Calculated properties

Crystal & Symmetry & Functional & Result \\
\hline
Cs2RbScF6 & Fm-3m, #225 & PBEsol & volume of the conventional unit cell (40 atoms) 811.2 Å³ \\
Ti2Co2Cu & P4/mbm, #127 & r2SCAN & volume of the conventional unit cell 129.5 Å³; number of formula units Z 2 \\
Lu2AlGaO6 & R3 & MACE-MPA-0 (machine-learned potential) & volume of the conventional unit cell (hexagonal axes, 30 atoms) 343.9 Å³ \\
PdGeSe & P21/c, #14 & r2SCAN & volume of the conventional unit cell 232.1 Å³; number of formula units Z 4; volume per atom 19.34 Å³ \\